Simulation summary

According to PET-OMat-S (machine-learned potential), TaVN2 (P-6m2, No. 187) has an elastic tensor component C44 of 190.7 GPa, a νH of 0.217, a longitudinal sound speed in the polycrystalline material of 7.517 km s⁻¹, a transverse acoustic velocity vT in polycrystalline form of 4.520 km s⁻¹ and a Debye temperature from elastic constants of 694.6 K.
According to PET-MAD-S 1.6+D3(BJ) (machine-learned potential), an atomically thin sheet of PtS2 (P-3m1, No. 164) (4 layers) has a cleavage energy Ecl of 0.51 J m-2.
According to DFT (PBE), cubic CsSnBr3 has a νH of 0.307, a longitudinal sound speed in the polycrystalline material of 2.797 km s⁻¹, a transverse acoustic velocity vT in polycrystalline form of 1.475 km s⁻¹ and a Debye temperature from elastic constants of 142.1 K.
At the a learned potential, quasi-harmonic to first order, on a structure that the potential relaxed and DFT didn't level, Y2Ni2Sn (Immm) shows an average linear thermal expansion coefficient at 300 K (machine-learning potential) of 10.8 ppm/K, a mean αL (ML potential, 300–1000 K) of 11.1 ppm/K, a MLIP-predicted mode-averaged Gruneisen parameter at T = 300 K of 1.53, a thermal pressure coefficient αK_T at 300 K (MLIP) of 3.11 MPa/K, an αa(300 K) from a machine-learned interatomic potential of 7.6 ppm/K and a linear thermal expansion coefficient along the b axis at 300 K from a machine-learned potential of 12.9 ppm/K.